{"formula": "MgCdTe2", "sg": "Cm", "xc": "OFR2", "volume of the unit cell [Å³]": 536.2, "number of formula units Z": 4}
{"formula": "AgGa3As2Se2", "sg": "P-4m2", "xc": "r2SCAN", "volume of the unit cell (8 atoms) [Å³]": 190.8}